First-principles data

With GGA-PBEsol, we obtain for MgYScPt2 (I-4m2) (+1.5% biaxial strain in the (001) plane) a minimum optical phonon frequency ω_min at the Γ point (imaginary modes negative) of 59.20 cm^-1.